Crystal  Functional  Dimensionless Fröhlich hole–phonon coupling constant  Mean longitudinal optical phonon energy [meV]
cascandite (CaScSi3O8(OH))  DFT-r2SCAN  8.30  75